Simulation summary

## AuGa2InP4 (P-42m, #111)
DFT-r2SCAN results
volume of the conventional unit cell: 173.5 Å³
number of formula units Z: 1
volume per atom: 21.68 Å³

## RbCsH2Cl4 (I422, #97)
DFT-PBEsol results
unit-cell volume: 441.0 Å³
number of formula units Z: 2